Crystal & Symmetry & Functional & Cell volume V [Å³] & Number of formula units Z & Volume per atom [Å³] \\
\hline
Al1 Hg1 Sb3 Si1 & P3m1 & r²SCAN+rVV10 & 351.1 & 2 & 29.26 \\